DFT results

When HfTiNbSn [P4mm] is calculated with PET-OMAD-S (machine-learned potential) (remark: without LO-TO splitting), the maximum zone-center phonon frequency (no LO-TO splitting) is 241 cm-1.
When Fr2KAm2Si4O14 [Cmmm, #65] is calculated with r²SCAN, the DOS(E_F) is 0.033 per eV per atom.